Task: estimate the rev-vdW-DF2 result for trigonal HfTiS2Se2 (space group P-3m1) ((0001) plane strained biaxially by -0.5%).
Answer: average volume per atom 21.5 Å3/atom

Task: estimate the r2SCAN+rVV10 with HSE06 band edges result for silica(001) (P41212)/chromia(10-11) (R-3c), lattice match 2.
Answer: band offset VBM(SiO2) − VBM(Cr2O3) -1.64 eV and band offset CBM(SiO2) − CBM(Cr2O3) 1.37 eV

Q: What does HSE give for the (110) facet of tetragonal CuCd2GaSe4 (space group I-42m) (Cd2Se2-terminated, with CuGaSe2 beneath, from the bulk band edges)?
A: The surface IP is 5.91 eV.

Q: What does r2SCAN+rVV10 give for orthorhombic VMnSn2Sb2 (space group F222)?
A: The magnetic moment is 0.40 μ_B/atom.

Task: estimate the GGA-PBEsol result for corundum-type Mg4Ta2O9 (space group P-3c1) (+3% biaxial strain in the (11-20) plane).
Answer: strain perpendicular to the (11-20) plane -2.150 %

Q: What does PET-OMat-S (machine-learned potential) give for orthorhombic Ni5Cu2Au2 (space group Immm)?
A: The average volume per atom is 12.6 Å3/atom.

Q: What does r2SCAN+rVV10 give for hexagonal BaAuAs (space group P-6m2)?
A: The shear modulus of elasticity is 34.7 GPa, the elastic modulus is 87.5 GPa, the Poisson ratio is 0.26, the theoretical density is 8.37 g/cc, the bulk modulus is 59.4 GPa and the A_U is 0.29.

Q: What does DFT-LDA give for rhombohedral ReWS4 (space group R3m) (remark: doubtful: the average over energy may be far from the value at the Fermi level itself, and can even change the other way)?
A: The D(E) averaged from about 0.2 eV below to about 0.2 eV above E_F is 0.671 states/eV per atom.

Q: What does vdW-DF2 give for neutral H in an interstitial position (H_i) in monoclinic Rb3KZn2Ge2 (space group Pm) (32-atom host supercell) (remark: doubtful)?
A: The net spin magnetization integrated over the cell is 0.236 Bohr magnetons and the maximum atom-resolved spin moment is 0.009 Bohr magnetons.

Task: estimate the r²SCAN result for tetragonal InMoSbO6 (space group P42nm).
Answer: average frequency weighted by the In partial VDOS 179 1/cm, average frequency weighted by the Mo partial VDOS 243 1/cm, average frequency weighted by the Sb partial VDOS 230 1/cm and average frequency weighted by the O partial VDOS 447 1/cm

Task: estimate the PBEsol + spin-orbit coupling result for L12 TaIr3.
Answer: temperature coefficient of resistance (TCR) at room temperature 0.36 % per K, 77 K resistivity 1.4 μΩ-cm, 8 nm wire resistivity at room temperature along the best of three axes 27 μΩ-cm, current-weighted average electron MFP ⟨ℓ⟩ at room temperature 15 nm, Drude scattering time τ at room temperature 19 fs and κ_el at room temperature from the Wiedemann–Franz relation 75 W/mK

Q: What does r²SCAN give for hexagonal IrAl3 (space group P63/mmc)?
A: The shear modulus of elasticity is 63 GPa and the elastic modulus is 168 GPa.

Q: What does r2SCAN+rVV10 with HSE06 band edges give for Pt3Te4(0001) (R-3m)/CaO2H2(0001) (P-3m1) (remark: this method failed a lab check: a barrier's change between two metals on one substrate)?
A: The electron injection barrier is 4.79 eV and the hole injection barrier is 1.35 eV.

Task: estimate the r2SCAN+U result for CaLaFeSbO6 (space group P1).
Answer: La 5d orbital occupancy per atom 1.2, band center ε_5d − E_VBM of occupied La states -4.22 eV, La 4f orbital occupancy per atom 0.2, band center ε_4f − E_VBM of occupied La states -3.29 eV, Fe 3d orbital occupancy per atom 6.2 and band center ε_3d − E_VBM of occupied Fe states -3.41 eV

Task: estimate the r²SCAN result for Ba6PdAg5 (space group Cmmm).
Answer: shear modulus of elasticity 11.8 GPa, elastic modulus 31.1 GPa, Poisson ratio 0.31, theoretical density 6.18 g/cc, bulk modulus 27.6 GPa and A_U 0.03

Q: What does r²SCAN give for cubic Ba2OsH6 (space group Fm-3m) (300 K)?
A: The lattice thermal conductivity κ_L is 9.1 W/mK, the isotopically pure lattice thermal conductivity is 9.2 W/mK, the κ_L at 100 nm grain size is 5.6 W/mK, the phononic thermal diffusivity is 6.2 mm²/s, the isochoric heat capacity Cv is 1.47 MJ/(m³ K) and the heat-capacity-weighted anharmonic linewidth-to-frequency ratio in percent is 4.8.

Q: What does HSE give for Cd3HgTe4 (space group Pm-3m)?
A: The average volume per atom is 28.0 Å3/atom.

Task: estimate the r²SCAN result for ScPTe (space group Pnma).
Answer: solar absorptance of an opaque sample 52 %, T_lum (film thickness 10 nm) 20 %, spectral extent of optical hyperbolicity 0.00 eV and average interband contribution to Im(ε) in the 800–2500 nm range 11

Q: What does HSE give for Li2Cu2O(SO4)2 (space group P42)?
A: The computed band gap is 3.59 eV.

Task: estimate the r²SCAN result for the (210) facet of LaIrSi-type BaPtAs.
Answer: r²SCAN adsorption energy of H -0.129 eV, DFT-r2SCAN CO adsorption energy -1.14 eV and difference in adsorption energy (H minus CO) at the r2SCAN level 1.01 eV

Task: estimate the r²SCAN result for monoclinic La3Au4Zn7 (space group C2/m).
Answer: plasma frequency 3.38 eV, Fermi-surface rms average of v_F 4.38 ×10⁵ m/s, ρ_0 × λ 20.5 ×10⁻¹⁶ Ω m², lowest Drude plasma frequency 2.67 eV, maximum plasma frequency 4.27 eV and ρ × λ (best axis) 13.8 ×10⁻¹⁶ Ω m²

Task: estimate the r²SCAN result for Y5Zn2Sn (space group I4/mcm).
Answer: Y 4d orbital occupancy per atom 2.2, barycentre of the filled part of the Y 4d band referenced to the Fermi energy -1.30 eV, Zn 3d orbital occupancy per atom 9.9, barycentre of the filled part of the Zn 3d band referenced to the Fermi energy -7.04 eV, Sn 5s orbital occupancy per atom 1.4 and barycentre of the filled part of the Sn 5s band referenced to the Fermi energy -7.39 eV

Q: What does r2SCAN+rVV10 with HSE06 band edges give for boron nitride (110) (F-43m)/germanium telluride (110) (Fm-3m)?
A: The band offset VBM(BN) − VBM(GeTe) is -3.44 eV and the band offset CBM(BN) − CBM(GeTe) is 2.07 eV.

Q: What does r²SCAN give for monoclinic Cu2Al6O5(BO3)4 (space group Cm) (300 K)?
A: The lattice thermal conductivity κ_L is 2.9 W/mK, the isotopically pure lattice thermal conductivity is 2.9 W/mK, the κ_L at 100 nm grain size is 2.1 W/mK, the phononic thermal diffusivity is 1.3 mm²/s, the isochoric heat capacity Cv is 2.29 MJ/(m³ K) and the heat-capacity-weighted anharmonic linewidth-to-frequency ratio in percent is 3.7.